{"formula": "Ba2Cd2O2TeSe", "sg": "P3m1", "xc": "r2SCAN+rVV10", "remark": "without LO-TO splitting", "maximum zone-center phonon frequency (no LO-TO splitting) [1/cm]": 510}